Computed values

Q: What does r2SCAN give for La5PdGa4 (P4/mmm, no. 123)?
A: The energy above hull (E_hull) is 77 meV/atom, the cohesive energy per atom is 4.16 eV atom⁻¹, the electronic density of states at the Fermi level N(EF) is 0.45 per eV per atom, the band-structure Sommerfeld coefficient γ_band is 10.5 mJ/(mol K²) and the mass per unit volume is 6.80 g/cm^3.

Q: What does PBEsol give for wurtzite ZnSe (P6_3mc, no. 186)?
A: The lowest zone-center optical phonon frequency (negative if imaginary) is 50.97 cm⁻¹, the isotropically averaged linear thermal expansion coefficient (TEC) at 300 K is 7.078 ×10⁻⁶ K⁻¹, the basal-plane linear expansion coefficient α⊥ at 300 K is 7.361 ×10⁻⁶ K⁻¹, the linear expansion coefficient α∥c at 300 K is 6.512 ×10⁻⁶ K⁻¹, the Grüneisen γ(300 K) is 0.788 and the heat capacity Cp at 300 K is 47.54 J/(mol K).
Measurements on ZnSe (F-43m) find a linear thermal expansion coefficient of 7.7 10⁻⁶/K and a heat capacity of 49 J/(mol K) (polycrystal, CVD). Measurements on ZnSe (cubic, F-43m) find a linear thermal expansion coefficient of 7 10⁻⁶/K. Measurements on ZnSe (sphalerite, F-43m) find a linear thermal expansion coefficient of 7.8 10⁻⁶/K. Measurements on ZnSe (zincblende, F-43m) find a Grüneisen parameter of 0 (low-temperature limit, from thermal expansion).

Q: What does r2SCAN+U+rVV10 give for CsPbFe2Cl8 (P-1, no. 2)?
A: The energy above hull (E_hull) is 102 meV/atom, the electronic density of states at the Fermi level N(EF) is 0.63 per eV per atom, the band-structure Sommerfeld coefficient γ_band is 17.8 mJ/(mol K²), the mass per unit volume is 3.29 g/cm^3 and the formation enthalpy with spin-orbit coupling is -1.300 eV atom⁻¹.

Task: estimate the r2SCAN result for Sr2Ca2Zn (I4/mmm, no. 139).
Answer: energy above hull (E_hull) 39 meV/atom, cohesive energy per atom 1.91 eV atom⁻¹, electronic density of states at the Fermi level N(EF) 1.04 per eV per atom, band-structure Sommerfeld coefficient γ_band 12.30 mJ/(mol K²) and mass per unit volume 2.67 g/cm^3

Task: estimate the PBEsol+DMFT result for TaCo4Ge6 (I-42m, no. 121).
Answer: Sommerfeld constant 20.57 mJ/(mol K²)

Q: What does r2SCAN give for Ba2AgGa (P2_1/m, no. 11)?
A: The energy above hull (E_hull) is 37 meV/atom, the cohesive energy per atom is 2.79 eV atom⁻¹, the electronic density of states at the Fermi level N(EF) is 0.35 per eV per atom, the band-structure Sommerfeld coefficient γ_band is 3.28 mJ/(mol K²) and the mass per unit volume is 5.27 g/cm^3.

Task: estimate the r2SCAN+rVV10 result for Nb0.11Te0.89O2.06 glass (remark: a learned potential made the glass).
Answer: S_vib(300 K) 2.85 k_B per atom and zero point energy EZP 62.3 meV/atom

Task: estimate the r2SCAN+rVV10 result for Ga0.23Te0.77 glass (remark: a learned potential made the glass).
Answer: S_vib(300 K) 5.69 k_B per atom and zero point energy EZP 19.8 meV/atom